Computed values

derived from diffusion Monte Carlo on cohesion (with LDA's fixed nodes) and from the RPA on formation and cohesion (on r²SCAN's orbitals) gives Ca3SbN (Pm-3m) a RPA underestimation of the cohesive energy of 0.21 eV/atom.

derived from diffusion Monte Carlo on cohesion (with LDA's fixed nodes) and from the RPA on formation and cohesion (on r²SCAN's orbitals) gives CF-type CaAl$_2$O$_4$ a RPA underestimation of the cohesive energy of 0.25 eV/atom.